Computed values

Task: estimate the DFT-LDA result for GaAl3P3As [Pm].
Answer: formation energy from the elements -0.52 eV/atom

Task: estimate the r²SCAN result for Sc₆IrAg₅ [Cmmm, no. 65].
Answer: formation energy from the elements -0.42 eV/atom

Task: estimate the HSE result for RaPb₃O₄ [P6̄2c, no. 190].
Answer: formation energy from the elements -1.44 eV/atom

Task: estimate the r²SCAN result for ZrTiNi2 [Amm2].
Answer: formation energy from the elements -0.39 eV/atom